Computed values

At the r²SCAN+SOC level, tetragonal Na2HgSiS4 (I-4, tetragonal) shows a r2SCAN-calculated gap including spin-orbit effects of 2.65 eV. According to r²SCAN+SOC, triclinic C15H16N2O2 (P-1, triclinic) has a r2SCAN-calculated gap including spin-orbit effects of 3.16 eV.